[r²SCAN] Li2UHf2S6 (space group C2/m): E_hull = 60 meV atom⁻¹, energy of cohesion = 5.29 eV atom⁻¹, DOS at the Fermi level = 0.33 per eV per atom, bare Sommerfeld coefficient = 8.6 mJ/(mol K²), ρ = 5.93 g cm⁻³, formation energy E_f calculated with spin–orbit coupling (SOC) = -1.728 eV atom⁻¹
[r²SCAN] Zn8Au3Sr3 (space group #71): E_hull = 79 meV atom⁻¹, energy of cohesion = 2.34 eV atom⁻¹, DOS at the Fermi level = 0.42 per eV per atom, bare Sommerfeld coefficient = 14.0 mJ/(mol K²), ρ = 7.98 g cm⁻³, formation energy E_f calculated with spin–orbit coupling (SOC) = -0.385 eV atom⁻¹
[r²SCAN] Ba6ON2F3 (space group #12): E_hull = 39 meV atom⁻¹, energy of cohesion = 4.55 eV atom⁻¹, DOS at the Fermi level = 0.20 per eV per atom, bare Sommerfeld coefficient = 5.8 mJ/(mol K²), ρ = 5.76 g cm⁻³
[r²SCAN] Cs3Na2LaF9 (space group P-3m1): E_hull = 55 meV atom⁻¹, energy of cohesion = 4.19 eV atom⁻¹, DOS at the Fermi level = 0.47 per eV per atom, bare Sommerfeld coefficient = 16.5 mJ/(mol K²), ρ = 4.32 g cm⁻³